Mg-Au-Rh compound Mg2AuRh (P4/mmm, tetragonal) by DFT-PBEsol → ab-plane ρ × λ 21.13 10⁻¹⁶ Ω m², ρ_0λ along c 12.55 10⁻¹⁶ Ω m², Poisson's ratio from the Hill-averaged bulk and shear moduli 0.321, polycrystalline longitudinal sound velocity 4.367 km/s, polycrystalline transverse sound velocity 2.242 km/s, elastic Debye temperature θ_D 298.6 K
Ba-Ni-Ga compound BaNiGa (P2_13, cubic) by DFT-r2SCAN → g(E_F) 0.71 per eV per atom
rutile TaO2 (P42/mnm) by PET-OMat-S (machine-learned potential) (remark: without LO-TO splitting) → maximum zone-center phonon frequency (no LO-TO splitting) 674 cm⁻¹
In-Sn compound In3Sn5 (Pmmm, orthorhombic) by DFT-r2SCAN → elastic stiffness constant C11 52.1 GPa, elastic stiffness constant C12 45.4 GPa, elastic stiffness constant C13 52.8 GPa, elastic stiffness constant C22 52.3 GPa, elastic stiffness constant C23 39.3 GPa, elastic stiffness constant C33 54.3 GPa
sodium yttrium copper antimonide (NaYCu2Sb2) (P-3m1, trigonal) by DFT-r2SCAN → Y 4d PDOS at E_F (states/eV/Y atom) 0.38, Cu 3d PDOS at E_F (states/eV/Cu atom) 0.038, Sb 5s PDOS at E_F (states/eV/Sb atom) 0.007, Sb 5p PDOS at E_F (states/eV/Sb atom) 0.13
sodium yttrium sulfide (NaYS2) (R-3m, rhombohedral), holes in the valence band by r²SCAN + SOC → Seebeck coefficient (1e+18 cm⁻³ doping, 600 K) 719 μV/K, Seebeck coefficient (1e+19 cm⁻³ doping, 600 K) 521 μV/K, Seebeck coefficient (1e+20 cm⁻³ doping, 600 K) 329 μV/K, Seebeck coefficient (1e+21 cm⁻³ doping, 600 K) 156 μV/K
Y4BiSbSe2 (P2/m, monoclinic) by r²SCAN+rVV10 → magnitude of C_Q(Sb) 30.3 MHz, Sb NQR frequency ν_NQR (highest line) 9.09 MHz
Fm-3m YB12(111) on Fm-3m Rh(111) by r²SCAN+rVV10 → work of separation 5.92 J/m2, shortest nearest-neighbor distance across the interface 2.14 Å, contact potential 0.65 eV
gallium neptunium oxide (GaNpO) (Pmmn, orthorhombic) by DFT-r2SCAN → magnetization 0.95 T, spin polarization at E_F 33 %
barium magnesium rhodium oxide (Ba3MgRhO6) (R-3c, rhombohedral) by DFT-r2SCAN → magnitude of C_Q(O) 5.33 MHz, O NQR frequency ν_NQR (highest line) 1.59 MHz
actinium protactinium molybdenum oxide (AcPaMo2O8) (I-4, tetragonal) by r²SCAN+U → protactinium 5f occupation number per atom 1.4, centroid of the occupied Pa 5f PDOS (E_VBM = 0) -3.44 eV, molybdenum 4d occupation number per atom 3.7, centroid of the occupied Mo 4d PDOS (E_VBM = 0) -4.09 eV, oxygen 2p occupation number per atom 4.7, centroid of the occupied O 2p PDOS (E_VBM = 0) -3.98 eV
SrCu(SeO3)2 (C2/c, monoclinic) by r²SCAN shifted to the HSE06 gap → refractive index in the long-wavelength limit 1.80, high-frequency dielectric constant ε_∞ 3.24, RI at 589 nm 1.83, long-wavelength refractive-index anisotropy 0.183, birefringence Δn at 589 nm 0.205, Abbe number V_d 36